Computed values

Crystal  Symmetry  Functional  Result
tetragonal Nb₂Al  I4/mmm  OFR2  volume of the unit cell 102.7 Å³; number of formula units Z 2; volume per atom 17.12 Å³
orthorhombic Au₄BiSb  Amm2  r2SCAN meta-GGA  conventional cell volume 276.8 Å³; number of atoms in the cell 12; volume per atom 23.07 Å³
tetragonal Cs₂NaNbSe₄  I-42m  DFT (PBEsol)  unit cell volume (16 atoms) 540.7 Å³; volume per atom 33.79 Å³
orthorhombic RbSm₂CuSe₄  Cmcm  r2SCAN meta-GGA  cell volume 881.0 Å³; number of formula units Z 4; volume per atom 27.53 Å³
cubic Mg₆TiO₈  Fm-3m  HSE06 hybrid DFT  unit cell volume 597.6 Å³; number of formula units Z 4
wurtzite SiGe  P63mc  DFT-LDA  unit-cell volume 82.28 Å³; number of formula units Z 2
Y2ZrC3  I4/mmm  DFT (PBEsol)  cell volume V (12 atoms) 176.3 Å³
orthorhombic InAl₂GaP₃As  Amm2  GFN1-xTB (tight binding)  cell volume 364.7 Å³; number of formula units Z 2
hexagonal Ru₃Ge₂  P-6m2  PET-OMat-S (machine-learned potential)  volume of the conventional unit cell (Z = 1) 78.97 Å³
orthorhombic Nb₂Pt₃  Immm  r2SCAN meta-GGA  cell volume V 160.5 Å³; number of atoms in the cell 10
Sc3RuAg2  P4/mmm  PET-OMAD-S (machine-learned potential)  cell volume V 108.8 Å³; number of formula units Z 1; volume per atom 18.13 Å³
trigonal Zn₂STe  P3m1  DFT-LDA  conventional cell volume 92.89 Å³; number of atoms in the cell 4; volume per atom 23.22 Å³
monoclinic C₁₆H₈Br₈GaS₄Se₈  C2/c  r2SCAN+D3(BJ)  cell volume V 3377 Å³; number of formula units Z 4
In8AsPSb6  Imm2  PET-OMAD-S (machine-learned potential)  unit cell volume 1040 Å³; number of formula units Z 2
MgSiO₃ post-perovskite  Cmcm  r2SCAN meta-GGA  volume of the unit cell (Z = 4) 162.4 Å³
orthorhombic Ti₃O₃N₂  Cmcm  r2SCAN meta-GGA  conventional cell volume 365.4 Å³; number of formula units Z 4